Calculated properties

F5MoNa2O (#107) by BEEF-vdW -> cell volume V (Z = 2) 294.1 Å³
Nb3O6W (#146) by PET-OMAD-S (machine-learned potential) -> cell volume (hexagonal axes) 333.7 Å³, number of atoms in the cell 30
Hf4N4V (#87) by PET-OMat-S (machine-learned potential) -> conventional cell volume 221.3 Å³, number of atoms in the cell 18
Ge4TaV (#12) by DFT-LDA -> cell volume 179.5 Å³, number of formula units Z 2, volume per atom 14.96 Å³
HfMoSn3Se10 (Cm) by r2SCAN+rVV10 -> conventional cell volume 750.5 Å³, number of atoms in the cell 30
AuClS2 (#20) by PET-OMAD-S+D3(BJ) (machine-learned potential) (remark: doubtful: it relaxed to a cell whose proportions differ from the given one's by over 8%) -> unit-cell volume (16 atoms) 356.7 Å³
Cu2Ge2O5 (#62) by r²SCAN -> cell volume (36 atoms) 581.0 Å³
AgF6Tl2Zn (#139) by r²SCAN -> unit cell volume (20 atoms) 309.2 Å³, volume per atom 15.46 Å³